Simulation summary

NpTaO4 (P2/c)
functional: r²SCAN shifted to the HSE06 gap
refractive index at 589 nm (perpendicular to the ab plane): 2.56
refractive index at 589 nm (along b): 2.65
refractive index at 589 nm (along a): 2.85

Mg15Sn (P-6m2)
functional: r2SCAN meta-GGA
nearest neighbours (Mg–Mg): 3.15 Å
nearest neighbours (Mg–Sn): 3.17 Å

BaCaGa4O8 (Imm2), Mg_Ga
functional: r²SCAN with HSE06 band edges
zero phonon line (electron capture at charge 0): 3.25 eV
relaxation energy (electron capture at charge 0): 1.55 eV
mean phonon energy (electron capture at charge 0): 47 meV
lower bound on the Huang Rhys factor (electron capture at charge 0): 33.2
classical barrier to nonradiative capture (electron capture at charge 0): 0.46 eV
emission peak if radiative (electron capture at charge 0): 1.70 eV

AgAuIn3Sn (Pmm2), at a pressure of 1.5 GPa
functional: DFT (PBEsol)
lowest optical phonon at the zone centre (negative if imaginary): 51.12 cm⁻¹

Ca3Au2Sn4 (C2/m)
functional: r2SCAN meta-GGA
reflectance (450 nm): 60 %
reflectance (550 nm): 61 %
reflectance (633 nm): 58 %
reflectance (650 nm): 58 %

Ag3P2S8Y (C2/c), conduction electrons
functional: r²SCAN + SOC
highest power factor over relaxation time (300 K): 11 ×10¹⁰ W/(m K² s)
highest power factor over relaxation time (600 K): 21 ×10¹⁰ W/(m K² s)
highest power factor over relaxation time (900 K): 23 ×10¹⁰ W/(m K² s)

AlIn4N5(010) surface (Cm), slab thickness = 3.4 Å
functional: DFT (PBEsol)
remark: doubtful: the cells may differ in a second way, such as a distortion that only some of them made, so their differences needn't come from the stated change
surface ionization energy: 5.17 eV

MgMnZn6 (Pmm2)
functional: r2SCAN meta-GGA
magnetic moment: 0.47 μB per atom

RbTl2RuF8 (P2/m)
functional: HSE06 hybrid DFT
calculated band gap: 1.15 eV

C22H10F6 (P21/c)
functional: r²SCAN+rVV10
mean Bader basin volume (C): 9.7 Å³
mean Bader basin volume (H): 6.5 Å³
mean Bader basin volume (F): 15.9 Å³

Sr3La3ScSe8 (R-3m)
functional: r²SCAN+rVV10
remark: metallic, and in good metals electrons carry most of the heat
bulk over shear modulus: 1.77
longitudinal sound speed: 4.32 km/s
transverse sound speed: 2.45 km/s
mean sound speed: 2.73 km/s
Debye temperature: 261 K
minimum lattice thermal conductivity: 0.53 W/(m K)

calcium scandate (Pnma)
functional: r2SCAN meta-GGA
thermal pressure at 300 K (a): 4.5 MPa/K
thermal pressure at 300 K (b): 4.8 MPa/K
thermal pressure at 300 K (c): 4.5 MPa/K

CaGaRhZn2 (Imm2)
functional: r2SCAN meta-GGA
remark: metallic, and in good metals electrons carry most of the heat
bulk over shear modulus: 3.45
longitudinal sound speed: 4.19 km/s
transverse sound speed: 1.92 km/s
mean sound speed: 2.16 km/s
Debye temperature: 246 K
minimum lattice thermal conductivity: 0.65 W/(m K)

GeSi5Sn2 (Cmm2)
functional: SCAN+rVV10
electron effective mass: 0.32 electron masses

niobium phosphide (I41md), Ge at infinite dilution
functional: r2SCAN meta-GGA
remark: it replaces P; with a chemical potential of -1.6 eV for the replaced atom
heat of solution from its element: 0.34 eV

AsBaFMn (P4/nmm)
functional: r²SCAN+rVV10
volume: 21.5 Å³ per atom